Simulation summary

We ran r2SCAN with HSE06 band edges on Nb3Pt in contact with a-Al2O3 (remark: a learned potential made the glass; doubtful) and found that its hole barrier is 4.383 eV. When MoRe in contact with a-HfO2 is calculated with r2SCAN with HSE06 band edges (remark: a learned potential made the glass; doubtful), the hole barrier is 3.97 eV. When the a-NdTaO4/GaN interface is calculated with r2SCAN with hybrid band edges (remark: a learned potential made the glass; 4f levels left out), the hole barrier is 0.888 eV. We ran r2SCAN with HSE06 band edges on crystalline MoRh in contact with a-HfO2, with 2 interfacial O atoms per nm² (remark: a learned potential made the glass; doubtful) and found that its hole barrier is 3.452 eV. We ran r2SCAN with HSE06 band edges on crystalline HfMoN2 in contact with a-Al2O3, with 2 interfacial O atoms per nm² (remark: a learned potential made the glass; doubtful) and found that its hole barrier is 4.06 eV. We ran r2SCAN with HSE06 band edges on crystalline Pt on amorphous ZrO2 with 4.5 O/nm² between them (remark: a learned potential made the glass; doubtful) and found that its hole barrier is 1.901 eV. When TiSi2(010) (Cmcm) deposited on Bi2In4S9(100) is calculated with r2SCAN+rVV10 with HSE06 band edges (remark: this method failed a lab check: a barrier's change between two metals on one substrate), the hole barrier is 2.10 eV. We ran r2SCAN with HSE06 band edges on Ir3Sr in contact with a-SiO2 (remark: a learned potential made the glass; doubtful) and found that its hole barrier is 6.16 eV.